When As1 In1 (temperature: 300, grain: 20) is calculated with Boltzmann equation in PET-MAD, on a structure that the potential relaxed and DFT didn't, the mean LTC in 20 nm grains at 300 K from Boltzmann transport calculations using a machine-learned force field is 3.21 W m⁻¹ K⁻¹.